First-principles data

cubic Mg₃N₂, gap: HSE06, wavelength: 193, period: 100, width: 30, height: 150; an index that was given by hand (remark: with an index that was given by hand); extinction ratio of the wire-grid polarizer at 193 nm 46.7 dB; optical transmittance of the wire grid at a wavelength of 193 nm 28 %; optical constant n of the film at a wavelength of 193 nm 2.23; extinction coefficient k of the film at 193 nm 1.12